DFT results

Sc2HfTe4 (Cmmm) / WC / unit cell volume: 377.9 Å³ / number of formula units Z: 2
RaBaPbTeO6 (R3) / HSE06 / unit cell volume (hexagonal axes, 30 atoms): 493.5 Å³
PtPdCo4 (R-3m) / PET-OMat-S (machine-learned potential) / unit cell volume (hexagonal axes): 246.2 Å³ / number of atoms in the cell: 18
MgSnO2 (Imma) / SevenNet-l3i5+D3(BJ) (machine-learned potential) / unit cell volume (Z = 4): 266.5 Å³ / volume per atom: 16.65 Å³
TiNiAgAl (F-43m) / PET-OMat-S (machine-learned potential) / unit cell volume: 234.8 Å³ / number of atoms in the cell: 16
potassium graphite (KC8) / r2SCAN+rVV10 / unit cell volume: 891.4 Å³ / number of atoms in the cell: 72
Ti5AlPb2 (I4/mcm) / PET-MAD-S 1.6 (machine-learned potential) / unit cell volume (Z = 4): 595.6 Å³
TaNb2V2 (Cmcm) / LDA / unit cell volume (Z = 4): 308.7 Å³
La3YN (Pm-3m) / PBEsol / unit cell volume (Z = 1): 135.6 Å³
BaPdAuGa (R3m) / HSE06 / unit cell volume (hexagonal axes): 299.9 Å³ / number of atoms in the cell: 12
La2P (I41/amd) / r2SCAN / unit cell volume (12 atoms): 410.9 Å³ / volume per atom: 34.24 Å³
Pd6Sn2Si (P-62m) / r2SCAN / unit cell volume (9 atoms): 144.8 Å³ / volume per atom: 16.09 Å³
Sr7Mg16PdO24 (Fmm2) / PBE0 / unit cell volume (192 atoms): 2367 Å³ / volume per atom: 12.33 Å³
CuAg (Pmma) / r2SCAN-L / unit cell volume: 59.27 Å³ / number of formula units Z: 2 / volume per atom: 14.82 Å³
K2Li2MgZnTe4 (Cm) / vdW-DF-C09 / unit cell volume (20 atoms): 598.2 Å³
TiZrC2 (P4/mmm) / PBEsol / unit cell volume (4 atoms): 45.74 Å³ / volume per atom: 11.43 Å³